Simulation summary

At the Stillinger-Weber (force field) level, Cd7HgS7Se (R3m) (uniaxial strain ε = +2% along [0001]) shows a mean atomic volume of 25.5 Å3/atom.
At the DFT (r2SCAN) level, Ca4PdGa (C2/c) shows a mean atomic volume of 29.9 Å3/atom.
At the mBEEF level, Hf8Fe3Ni (P422) shows a mean atomic volume of 17.4 Å3/atom.
At the DFT (PBEsol) level, Ba2CuFeO3S (P4/nmm) (-1.2% biaxial strain parallel to (100)) shows a mean atomic volume of 15.7 Å3/atom.